Compound & Symmetry & System & Functional & Result \\
\hline
K2Hg(CN)4 & Fd-3m & - & r²SCAN+D4 & aggregate shear modulus 2.44 GPa; tensile modulus (isotropic) 6.99 GPa; orientation-averaged Poisson's ratio 0.433; C$_{11}$ 22.4 GPa; C$_{12}$ 15.0 GPa; C$_{13}$ 15.0 GPa \\
TlGaP$_{2}$S$_{7}$ & C2 & - & DFT (r2SCAN) & theoretical E$_{g}$ 2.2 eV \\
Hf2Pt2InSb & I-42d & - & DFT (r2SCAN) & electron density-of-states effective mass 1.5 m_e; conduction band effective density of states N$_{c}$ at room temperature 4.6e+19 cm^-3; splitting between the lowest and second-lowest conduction bands 0.00 eV; hole effective mass 0.72 m_e; hole DOS effective mass 2.3 m_e; N$_{v}$ at room temperature 9e+19 cm^-3 \\
TlInSnBr$_{6}$ & P312 & - & r²SCAN+rVV10 & average Bader charge of Tl 0.73 e; average Bader charge of In 1.54 e; average Bader charge of Sn 1.20 e; average Bader charge of Br -0.58 e \\
orthorhombic beryllium silicon nitride & Pna2$_{1}$ & +1.6% equibiaxial strain in (001), other strain components zero & PET-OMat-S (machine-learned potential) & E$_{strain}$ 8.002 meV per atom; ⟨σ$_{∥}$⟩ (tension positive) 9.082 GPa \\
BaSn$_{2}$O$_{3}$ & Cmcm & - & hybrid DFT (HSE06) & theoretical minimum direct band gap 1.53 eV; theoretical electronic band gap E$_{g}$ with SOC included 1.34 eV; theoretical minimum direct band gap with spin-orbit coupling 1.53 eV \\
Ca$_{2}$PdPt$_{3}$Si$_{4}$ & P$\bar{4}$m2 & - & DFT (r2SCAN) & d$_{NN}$(Pt–Si) 2.41 Å; d$_{NN}$(Pd–Si) 2.46 Å; d$_{NN}$(Ca–Pt) 3.19 Å \\
ZrTi5Ru6 & Immm & - & DFT (r2SCAN) & imaginary part of the dielectric constant due to interband transitions at 3 eV 27; imaginary part of the dielectric constant due to interband transitions at 5 eV 15 \\
Rh$_{4}$CuAl$_{5}$(110) surface & P4/mmm & 8.4 Å thick layer & optB88-vdW & electronic DOS in a window of about ±0.2 eV centered on the Fermi energy 0.435 states/eV per atom \\
K$_{3}$OsO$_{4}$(OH)$_{2}$ & P2$_{1}$/m & - & r²SCAN shifted to the HSE06 gap & theoretical energy difference ΔE (absorption onset minus band gap) 0.06 eV; direct optical absorption onset E$_{onset}$ at 10 μm⁻¹ 4.18 eV; optical absorption coefficient for vertical transitions at a wavelength of 589 nm 0.00 per μm; theoretical maximum power conversion efficiency of a 0.5 μm thick solar cell from direct absorption 8.1 % \\
RuIrGaAl & F$\bar{4}$3m & - & DFT (r2SCAN) & 450 nm reflectance 40 %; 550 nm reflectance 37 %; 633 nm reflectance 29 %; 650 nm reflectance 28 % \\
ZrMoGe & Pnma & - & DFT (r2SCAN) & plasma frequency 3.0 eV; ⟨v_F²⟩^(1/2) 0.39 ×10⁶ m/s; sum of the spin-up and spin-down DOS at the Fermi energy 0.39 per eV per atom; Eliashberg coupling constant λ 0.33; transport EPC parameter 0.32; λ$_{tr}$-weighted median phonon energy 21 meV \\